Computed values

As1 Mg1 Pd1 (space group F4̄3m) by PBEsol → net moment per formula unit 0.00 μB
Ba2 Cd1 O6 Ru1 (space group Fm3̄m) by vdW-DF2 → magnetic moment per formula unit 2.00 μB
Mn4Ru3Al (space group Immm) by PBEsol (remark: doubtful; another spin order may be lower) → net magnetic moment 8.04 μB/formula unit
Mn1 O6 Sr2 Zr1 (space group Fm3̄m) by r2SCAN+U → magnetic moment per formula unit 0.00 μB
Li2 Na1 Nb1 Se4 (space group P1̄) by r2SCAN+rVV10 → net magnetic moment 0.00 μB per formula unit
Fe3 Ni1 Pt2 (space group P4/mmm) by PBEsol (remark: another spin order may be lower) → net magnetic moment 9.61 μB per formula unit
antimony arsenide (SbAs) (space group R3m) by rev-vdW-DF2 → total magnetic moment 0.00 μB per formula unit
P1 Ti3 (space group P4₂/n) by r²SCAN → net magnetic moment 0.00 μB/formula unit
Co4 Fe9 Mn3 (space group Pmmm) by PBE (remark: another spin order may be lower) → magnetic moment per formula unit 32.78 μB
Ba2CuTeO6 (space group I4/mmm) by LDA (remark: other calculations of this phase find no net moment) → net moment per formula unit 0.62 μB
CsCl-type GdCd (space group Pm3̄m) by PBE → total magnetic moment 7.58 μB/formula unit
Cd1 Mg28 O32 Sn1 Zn2 (space group I4/mmm) by r2SCANh → total spin moment 0.00 μB/formula unit
bracewellite (chromium(III) oxyhydroxide) by r2SCAN+rVV10 → total magnetic moment 0.00 μB per formula unit
manganese selenophosphate (MnPSe₃) (space group C2) by LDA → net magnetic moment 0.00 μB/formula unit
C4 Ga1 V8 (space group C2/m) by LDA → net magnetic moment 0.00 μB per formula unit
F6 Mo1 Na1 Tl2 (space group Fm3̄m) by PBEsol+SOC → total spin moment 2.99 μB/formula unit